Simulation summary

Crystal  Theory  Mn spin magnetic moment ms [Bohr magnetons]  expt.
manganese aluminate spinel  LAK  4.00  ordered moment 3.7 μB (spinel, for Mn, neutron diffraction)
Heusler InMnCu2  r2SCAN0  4.46  -